We ran rev-vdW-DF2 on AuInNI (R3m, #160) and found that its cell volume (hexagonal axes) is 258.7 Å³, its number of formula units Z is 3 and its volume per atom is 21.56 Å³.
When Si3S4 (C2, #5) is calculated with r2SCAN+rVV10, the cell volume (Z = 18) is 2728 Å³ and the volume per atom is 21.65 Å³.
We ran HSE on Zr2Mg (I4/mmm, #139) and found that its cell volume (Z = 2) is 141.0 Å³ and its volume per atom is 23.50 Å³.
We ran EAM (force field) on FeCo4Ni2Pd (Pm, #6) and found that its cell volume is 93.60 Å³, its number of atoms in the cell is 8 and its volume per atom is 11.70 Å³.
We ran r²SCAN on Ca3TeSe2 (P63/mmc) and found that its cell volume (Z = 2) is 338.5 Å³.
When KTlBiH (P3m1, #156) is calculated with LDA, the cell volume is 108.6 Å³ and the number of atoms in the cell is 4.
When lanthanum monosilicide (Cmcm, #63) is calculated with GGA-PBEsol, the cell volume (8 atoms) is 197.9 Å³.
When Fe2CoPb (F-43m, #216) is calculated with PET-OMat-S (machine-learned potential), the cell volume is 226.5 Å³ and the number of formula units Z is 4.
We ran GGA-PBE on CuPt-ordered InGaP2 (R3m) and found that its cell volume (hexagonal axes) is 283.6 Å³, its number of formula units Z is 3 and its volume per atom is 23.63 Å³.
When chalcopyrite zinc germanium arsenide (I-42d, #122) is calculated with HSE, the cell volume is 364.5 Å³ and the number of formula units Z is 4.
When Zn(NH3)CN2 (Pna2_1, #33) is calculated with r2SCAN+rVV10, the cell volume (Z = 4) is 344.0 Å³.
When TiAlSi (Fdd2, #43) is calculated with r²SCAN, the cell volume is 364.3 Å³ and the number of formula units Z is 8.
We ran LDA on chalcopyrite CuBSe2 and found that its cell volume (Z = 4) is 259.4 Å³.
We ran GGA-PBEsol on LiSc2CSn (P4/mmm, #123) and found that its cell volume is 85.10 Å³, its number of atoms in the cell is 5 and its volume per atom is 17.02 Å³.
We ran r²SCAN on Tm6Ta5C11 (P2/m) and found that its cell volume (44 atoms) is 573.3 Å³.
We ran r²SCAN on disodium tellurite (P6_3, #173) and found that its cell volume is 176.9 Å³, its number of atoms in the cell is 12 and its volume per atom is 14.74 Å³.